DFT results

| formula | symmetry | method | formation energy [eV/atom] |
|---|---|---|---|
| Ca2Rh3IrP4 | P-4m2, No. 115 | r²SCAN | -0.99 |
| Pt4PdNi7 | P-1, No. 2 | PET-OMat-S (machine-learned potential) | -0.05 |
| BaV2TeO8 | P21/c, No. 14 | r²SCAN | -2.40 |
| MgCoAl3 | Pnma, No. 62 | r²SCAN | -0.18 |
| Mn4B2S6O25 | P-3 | r2SCAN+U | -1.86 |
| Nb2Pt3 | I4/mmm, No. 139 | HSE06 | -0.69 |
| YPt3Ga4 | P4/mmm | r²SCAN | -0.86 |
| RaSrSiS4 | P21/m, No. 11 | r2SCAN+rVV10 | -1.87 |